First-principles data

formula  theory  shortest distance across [Å]  interface dipole [eV]
MgAu(100) deposited on Ba₃SiO₅(001)  r2SCAN+rVV10  2.03  3.53
Au(111) deposited on ferroelectric orthorhombic HfO₂(210)  r2SCAN+rVV10  2.23  0.364
NiSi(011) deposited on CaCrO₄(110)  r2SCAN+rVV10  1.63  -0.477
MoP(101̄1) deposited on LaOS(111)  r2SCAN+rVV10  1.89  1.39
P63/mmc Be(0001) on F-43m ZnS(100), fit 2  r2SCAN+rVV10  2.01  -0.865
hexagonal NbN(101̄0) deposited on XeF₂(101)  r2SCAN+rVV10  2.33  -0.0404
Nb₅Se₄(110) deposited on CaSe(100)  r2SCAN+rVV10  2.87  0.555
Mg(0001) deposited on SnS₂(0001)  r2SCAN+rVV10  2.38  -1.39